* C26H26O2N10S14 [P-1], (001) surface: the study of adsorption in HSE06 (starting from r²SCAN's structures) E_ads of H₂O (HSE06) -0.28 eV